Computed values

[r2SCAN+rVV10] amorphous Ge42S35Se23 (remark: a learned potential made the glass): density = 3.83 g/cm³
[r2SCAN with HSE06 band edges] Zr2Pd/CdZnTe2(110) (remark: this method failed its lab check): electron barrier = 0.38 eV, hole barrier = 1.10 eV